Task: estimate the r²SCAN+rVV10 result for monoclinic Rb₃Ce₂ZrS₆ [C2/m, monoclinic].
Answer: net spin moment 0.2 μ_B/atom